Simulation summary

Q: What does r2SCAN+D3 give for GdTeBr [Pmmn, No. 59]?
A: The density is 5.68 g/cm³ and the energy above competing phases is 26 meV/atom.

Task: estimate the DFT (r2SCAN) result for UAu2Si2 [I4/mmm, No. 139].
Answer: density 12.19 g/cm³, energy above competing phases -46 meV/atom, cohesive energy 4.73 eV/atom and states at Fermi level 0.33 per eV per atom

Task: estimate the DFT (r2SCAN) result for CaPt2Al [P63/mmc].
Answer: density 9.84 g/cm³, cohesive energy 5.26 eV/atom and states at Fermi level 0.34 per eV per atom

Task: estimate the DFT (r2SCAN) result for Rh2Pt6B [Fm-3m].
Answer: density 17.78 g/cm³, energy above competing phases 102 meV/atom, cohesive energy 5.70 eV/atom and states at Fermi level 1.18 per eV per atom

Task: estimate the DFT-PBE result for HgIn6Bi2 [R-3m, No. 166].
Answer: density 8.22 g/cm³, energy above competing phases 43 meV/atom, cohesive energy 2.08 eV/atom and states at Fermi level 0.47 per eV per atom

Task: estimate the DFT (r2SCAN) result for RbSrPt2As2 [P-3m1].
Answer: density 7.61 g/cm³, energy above competing phases 77 meV/atom, cohesive energy 4.09 eV/atom and states at Fermi level 0.80 per eV per atom

Q: What does DFT (r2SCAN) give for Cs2KPdF6 [I4/mmm]?
A: The density is 4.56 g/cm³, the energy above competing phases is -12 meV/atom and the cohesive energy is 3.66 eV/atom.

Task: estimate the DFT (r2SCAN) result for V6O13 [Cm, No. 8].
Answer: density 3.63 g/cm³, energy above competing phases 63 meV/atom, cohesive energy 5.95 eV/atom and states at Fermi level 0.24 per eV per atom
Experiment gives V6O13 (monoclinic, C2/m) a density of 3.9 g/cm³.